Calculated properties

[r²SCAN+rVV10] Cd2SnSiP4 (I-4, tetragonal): conventional cell volume = 368.6 Å³, number of formula units Z = 2
[vdW-DF2] monoclinic sodium nickelate: unit cell volume = 85.60 Å³, number of atoms in the cell = 8
[SCAN] CdMgSeTe (Pmn21): volume of the conventional unit cell (8 atoms) = 241.9 Å³
[r2SCAN] Y3O (R-3c, rhombohedral): volume of the unit cell (hexagonal axes) = 559.9 Å³, number of atoms in the cell = 24
[PW91] InNiO3 (P6_3/mmc, hexagonal): unit cell volume (Z = 2) = 115.3 Å³
[HSE06] Gd2Pd6In (P-3m1, trigonal): volume of the unit cell (Z = 1) = 172.3 Å³, volume per atom = 19.15 Å³
[PBEsol] ScY2AlO6 (R3, rhombohedral): volume of the unit cell (hexagonal axes, Z = 3) = 359.1 Å³, volume per atom = 11.97 Å³
[MACE-MPA-0+D3(BJ) (machine-learned potential)] HfZrCl4 (Pm, monoclinic) (remark: doubtful: it relaxed to a cell whose proportions differ from the given one's by over 8%): cell volume = 136.7 Å³, number of formula units Z = 1, volume per atom = 22.78 Å³
[vdW-DF2] RuSn8 (P-62m): unit cell volume = 271.9 Å³, number of atoms in the cell = 9, volume per atom = 30.21 Å³
[SevenNet-0 (machine-learned potential)] La2YNi9 (R-3m): cell volume V (hexagonal axes, Z = 3) = 540.3 Å³
[HSE06] HfTaNi4Si4 (Cmmm, orthorhombic): volume of the unit cell (20 atoms) = 259.2 Å³
[r2SCAN] Sc2Zn6Sn3 (P-62m): cell volume V = 213.2 Å³, number of formula units Z = 1, volume per atom = 19.38 Å³
[PET-OMAD-S (machine-learned potential)] Mg6SiSnGe (Imm2, orthorhombic): unit cell volume = 407.2 Å³, number of formula units Z = 2, volume per atom = 22.62 Å³
[GFN1-xTB (tight binding)] GeSi9 (R3m, rhombohedral): unit cell volume (hexagonal axes) = 665.7 Å³, number of formula units Z = 3
[r²SCAN+rVV10] GaTaOBr4 (C2, monoclinic): cell volume (14 atoms) = 361.2 Å³
[r2SCAN] BaAg7FeV7F48 (Cm, monoclinic): cell volume V (Z = 2) = 1818 Å³
[PBEsol] Ti2TaCu (P4/mmm): volume of the conventional unit cell = 61.93 Å³, number of formula units Z = 1, volume per atom = 15.48 Å³
[r2SCAN] Zr6Si (Fmmm, orthorhombic): volume of the unit cell = 3662 Å³, number of atoms in the cell = 168
[PET-OMAD-S (machine-learned potential)] TaNb (Fd-3m): conventional cell volume (16 atoms) = 282.0 Å³
[r²SCAN+rVV10] VSn3S7Te (P3m1, trigonal): cell volume V = 274.3 Å³, number of formula units Z = 1
[r²SCAN+rVV10] Ca2RuNiGe2 (P-4m2, tetragonal): cell volume V (6 atoms) = 115.9 Å³
[r²SCAN+rVV10] GaNbWS5 (P1, triclinic): unit-cell volume (Z = 10) = 1561 Å³
[r2SCAN] Hf2TiRhIr2BiSb2 (I-4m2, tetragonal): cell volume = 371.2 Å³, number of atoms in the cell = 18
[PBEsol] zirconium orthosilicate (ZrSiO4) (P2_1/c, monoclinic): volume of the unit cell = 120.5 Å³, number of formula units Z = 2, volume per atom = 10.04 Å³